DFT results

At the MACE-MPA-0 (machine-learned potential) level, ordered Hf0.5Zr0.5Hg (space group P4mm) (remark: doubtful: the cell is unstable against strain in DFT) shows an elastic constant C11 of 95.83 GPa, an elastic constant C12 of 103.0 GPa, an elastic constant C13 of 74.17 GPa, an elastic constant C33 of 105.8 GPa and an elastic constant C44 of 36.30 GPa. According to PET-OMat-S (machine-learned potential), Cu3S4Zr (space group P-43m) (on the lattice of ZrAg3S4) has an elastic constant C11 of 36.84 GPa, an elastic constant C12 of -5.69 GPa and an elastic constant C44 of -4.36 GPa.